First-principles data

| Formula | Symmetry | Case | Method | Remark | Result | expt. |
|---|---|---|---|---|---|---|
| NiSn3Sr | I4mm | - | r2SCAN | - | average phonon frequency of the Sr atoms 96 cm⁻¹; average phonon frequency of the Ni atoms 172 cm⁻¹; average phonon frequency of the Sn atoms 108 cm⁻¹ | - |
| AgBr6KOs | P312 | - | r2SCAN+rVV10 | - | energy above the convex hull 65 meV per atom; atomization energy per atom 3.01 eV per atom; crystallographic density D_x 4.77 g cm⁻³; formation energy E_f calculated with spin–orbit coupling (SOC) -0.621 eV per atom | - |
| LaPd4S2 | P4_2/mnm | - | r2SCAN | - | imaginary part of the interband dielectric function at 0.5 eV 14; imaginary part of the interband dielectric function at 0.75 eV 10; imaginary part of the interband dielectric function at 1 eV 9.2; imaginary part of the interband dielectric function at 1.25 eV 13; imaginary part of the interband dielectric function at 1.5 eV 21; imaginary part of the interband dielectric function at 2 eV 20 | - |
| ruthenium disulfide (RuS2) | P-3m1 | - | r2SCAN+D3(BJ) | - | ΔE_f -0.3 eV per atom | RuS2 (Pa-3): formation enthalpy = -48.1 kcal/mol (298 K) |
| CsLaCdS3 | Cmcm | - | r2SCAN+rVV10 | - | energy separation between the two highest valence bands 0.00 eV | - |
| GaInPSb | P222_1 | +3% biaxial strain in the (001) plane | PBEsol | - | strain-induced change in total energy 11.94 meV per atom; mean biaxial stress (tension positive) 2.336 GPa | - |
| SbScTe3 | P3m1 | - | HSE06+D3 | - | ΔE_f -0.8 eV per atom | - |
| CdGaInSe2Te2 | C2 | -1.2% uniaxial strain along [001] | r2SCAN | - | volume 31 Å³ per atom | - |
| Ti2AlN on Si(110) | - | - | r2SCAN with HSE06 band edges | this method failed its lab check | Schottky barrier Φ_n 0.28 eV; Schottky barrier Φ_p 0.84 eV | - |
| AcCFN2 | P2_1/m | - | r2SCAN shifted to the HSE06 gap | - | long-wavelength refractive index 1.93; high-frequency dielectric constant ε_∞ 3.73; refractive index n (λ = 589 nm) 1.97; long-wavelength Δn 0.485; birefringence at a wavelength of 589 nm 0.531; Abbe number V_d 35 | - |
| N4WY2 | Pnma | - | r2SCAN | - | crystallographic density D_x 6.43 g cm⁻³; energy relative to competing phases -71 meV per atom; atomization energy per atom 6.56 eV per atom | - |
| Ga3La3Pd2 | P-62m | - | r2SCAN | - | volume 24 Å³ per atom | - |
| Ba2Br8CsY | P2/m | - | r2SCAN+rVV10 | - | V_zz at the Cs nucleus -3.89 ×10²¹ V/m²; EFG asymmetry parameter η at the Cs site 0.90; Cs NQCC (absolute value) 0.323 MHz; highest pure quadrupole resonance frequency of cesium 0.063 MHz; V_zz at the Ba nucleus -7.03 ×10²¹ V/m²; EFG asymmetry parameter η at the Ba site 0.42 | - |
| Ru2Sn7Sr3 | Cmmm | - | r2SCAN | - | worst-axis resistivity scaling figure of merit ρ_0 × λ 46.0 ×10⁻¹⁶ Ω m² | - |
| Ca3Sn2Te4 | R-3m | (10-14) surface | r2SCAN | - | specific surface energy 0.5 J m-2 | - |
| zinc-blende BeTe(110)/rhombohedral CdCN2(11-20) junction | - | - | r2SCAN+rVV10 with HSE06 band edges | - | VBO (BeTe − CdCN2) 1.65 eV; CBO (BeTe − CdCN2) 0.441 eV | - |